Simulation summary

Crystal	Space group	Case	Theory	Remark	Result
1T-SnSe2	P-3m1	-	a thermal average over PBEsol's bands (fitted to HSE06's)	-	m*_cond (electrons, HSE06 bands) 0.347 m0
film of tetragonal FeNi(001) on triclinic HfZrO4(001) [baddeleyite (001)]	-	-	r²SCAN+rVV10	this method failed a lab check: work of separation	work of separation per unit area 1.97 J/m²
MgCu4In	F-43m	(110) surface	DFT (PBEsol)	-	surface energy 1.47 J/m²
Ba3Ag2Zn2Sb4	P-3m1	-	r²SCAN+rVV10	-	PDOS(E_F) of barium 5d orbitals per eV per atom of Ba 0.022; PDOS(E_F) of silver 4d orbitals per eV per atom of Ag 0.023; PDOS(E_F) of zinc 3d orbitals per eV per atom of Zn 0.001; PDOS(E_F) of antimony 5s orbitals per eV per atom of Sb 0.002; PDOS(E_F) of antimony 5p orbitals per eV per atom of Sb 0.080
Ti3Zn5	I4/mmm	-	DFT (r2SCAN)	-	NN Ti–Zn separation 2.68 Å; d_NN(Zn–Zn) 2.68 Å
Ca2Zn3STe4	R3m	-	DFT (PBEsol)	doubtful	orientationally averaged electronic relative permittivity ε_r,∞ 6.968; mean long-wavelength refractive index 2.640
PdAu6	P4/mmm	-	DFT (r2SCAN)	-	palladium electric field gradient (V_zz) 0.72 ×10²¹ V/m²; asymmetry parameter of the electric field gradient at Pd 0.00; magnitude of C_Q(Pd) 11.4 MHz; highest pure quadrupole resonance frequency of palladium 3.43 MHz
LiCd2CrF8	Cmmm	-	hybrid DFT (HSE06)	-	calculated minimum direct energy gap 5.33 eV